CsCl-type CsI: calculated and measured properties

Entropy at 300 K. Calculations give 123 J/(K mol CsI) with DFT (PBEsol), 123.5 J/(K mol CsI) with r2SCAN meta-GGA, 117.2 J/(K mol CsI) with DFT-LDA and 123.1 J/(K mol CsI) with PET-OMAD-S (machine-learned potential). In the lab it is 30 cal/(mol K) (standard entropy, 298.15 K), 127 J/(mol K) (standard entropy, 298 K) and 123.1 J/(mol K) (standard entropy, 298 K).

Transverse speed of sound. Calculations give 1.13 km/s with AM05, 1.413 km/s with DFT-LDA, 1.33 km/s with SCAN, 1.14 km/s with DFT (PBE), 1.39 km/s with vdW-DF3-opt2, 1.29 km/s with PBE+D3(BJ), 1.296 km/s with DFT (PBEsol), 1.364 km/s with r²SCAN+D3(BJ), 1.304 km/s with r2SCAN meta-GGA, 0.928 km/s with revPBE, 1.25 km/s with revTPSS, 1.41 km/s with r²SCAN+rVV10, 1.36 km/s with rev-vdW-DF2 and 1.004 km/s with SevenNet-0 (machine-learned potential). In the lab it is 1.276 km/s (CsCl type, 286 K, Hill average of single-crystal elastic constants, ultrasonic pulse) and 1.267 km/s (CsCl structure, polycrystal, derived from elastic constants and density, VRH average).

TO phonon. Calculations give 35.6 cm⁻¹ with BLYP, 65.3 cm⁻¹ with rVV10, 57 cm⁻¹ with r2SCAN meta-GGA, 57.9 cm⁻¹ with PBE+D3, 54.7 cm⁻¹ with MS2, 65.1 cm⁻¹ with vdW-DF3-opt2, 68.3 cm⁻¹ with DFT-LDA, 64.2 cm⁻¹ with optB86b-vdW, 53.6 cm⁻¹ with revTPSS, 45.7 cm⁻¹ with PET-OMat, harmonic, on a structure that the potential relaxed and DFT didn't, 58 cm⁻¹ with r²SCAN-L, 48.2 cm⁻¹ with HSE06 hybrid DFT, 46.5 cm⁻¹ with DFT (PBE) and 31.2 cm⁻¹ with RPBE. In the lab it is 64.2 cm⁻¹ (CsCl type, infrared absorption).